SnAgBa₄ (C2/c, no. 15) by r2SCAN meta-GGA => Ag atomic magnetic moment μ(Ag) 0.08 μB
Pd₈Fe₂Zr (C2/m, no. 12) by r2SCAN meta-GGA => Zr atomic magnetic moment μ(Zr) -0.12 μB, Fe atomic magnetic moment μ(Fe) 3.46 μB
IrNiFe₄Si₂ (P4̄m2, no. 115) by r2SCAN meta-GGA => Ni atomic magnetic moment μ(Ni) 0.56 μB, Ir atomic magnetic moment μ(Ir) 0.36 μB, Si atomic magnetic moment μ(Si) -0.03 μB
BiZrIrO6 (P-31c) by r2SCAN meta-GGA => Ir atomic magnetic moment μ(Ir) 0.81 μB, O atomic magnetic moment μ(O) 0.14 μB
GaPtRuFe (F4̄3m, no. 216) by r2SCAN meta-GGA => Fe atomic magnetic moment μ(Fe) 3.33 μB, Ru atomic magnetic moment μ(Ru) 0.93 μB, Pt atomic magnetic moment μ(Pt) 0.28 μB
Fe₁₀Mo₂Y (Immm, no. 71) by r2SCAN meta-GGA => Y atomic magnetic moment μ(Y) -0.32 μB, Mo atomic magnetic moment μ(Mo) -0.42 μB
ZrULiS₄ (Imma, no. 74) by r2SCAN meta-GGA => U atomic magnetic moment μ(U) 2.27 μB, Zr atomic magnetic moment μ(Zr) 0.21 μB
PuLiOTe (P4/nmm, no. 129) by r2SCAN meta-GGA => Pu atomic magnetic moment μ(Pu) 4.41 μB, O atomic magnetic moment μ(O) -0.04 μB
Ca2NpS4 (Pbam) by r2SCAN meta-GGA => Np atomic magnetic moment μ(Np) 2.91 μB
Ni₂MnMg (P4/mmm, no. 123) by r2SCAN meta-GGA => Mg atomic magnetic moment μ(Mg) -0.04 μB, Mn atomic magnetic moment μ(Mn) 3.65 μB, Ni atomic magnetic moment μ(Ni) 0.78 μB
NpRhO₄ (I4₁md, no. 109) by r²SCAN+U => Np atomic magnetic moment μ(Np) 1.88 μB
RuVB (P6̄2m, no. 189) by r2SCAN meta-GGA => V atomic magnetic moment μ(V) 0.42 μB, Ru atomic magnetic moment μ(Ru) 0.06 μB
PdCrV₂ (P4/mmm, no. 123) by r2SCAN meta-GGA => V atomic magnetic moment μ(V) 1.50 μB, Cr atomic magnetic moment μ(Cr) -1.66 μB, Pd atomic magnetic moment μ(Pd) 0.15 μB
TaVMoIr (F-43m) by r2SCAN meta-GGA => V atomic magnetic moment μ(V) 0.84 μB, Mo atomic magnetic moment μ(Mo) -0.22 μB, Ir atomic magnetic moment μ(Ir) 0.07 μB
VPd3Pt2 (Cmmm) by r2SCAN meta-GGA => V atomic magnetic moment μ(V) 1.51 μB, Pt atomic magnetic moment μ(Pt) -0.07 μB
ScMnKF₆ (P3̄1c, no. 163) by r²SCAN+U => Mn atomic magnetic moment μ(Mn) 4.28 μB
Al₂MnCr₃ (P4mm, no. 99) by r2SCAN meta-GGA => Mn atomic magnetic moment μ(Mn) 3.32 μB
CoCrP₂O₈ (P2₁/m, no. 11) by r²SCAN+U => Co atomic magnetic moment μ(Co) 2.96 μB, Cr atomic magnetic moment μ(Cr) -2.38 μB
UCs₃Cl₇ (Cm, no. 8) by r²SCAN+U => U atomic magnetic moment μ(U) 1.88 μB
Mn₇Cr₂Zr₃ (R3̄m, no. 166) by r2SCAN meta-GGA => Cr atomic magnetic moment μ(Cr) -2.88 μB
InCe₃Rb₃Se₈ (R3̄m, no. 166) by r²SCAN+rVV10 => Ce atomic magnetic moment μ(Ce) 0.73 μB
PuPt4Au (F-43m) by r2SCAN meta-GGA => Pu atomic magnetic moment μ(Pu) 4.50 μB, Pt atomic magnetic moment μ(Pt) -0.10 μB, Au atomic magnetic moment μ(Au) -0.03 μB
Fe5O4F8 (Cmmm) by r²SCAN+U => O atomic magnetic moment μ(O) 0.05 μB
CuV₃P₄O₁₆ (Pm, no. 6) by r²SCAN+U => Cu atomic magnetic moment μ(Cu) -0.71 μB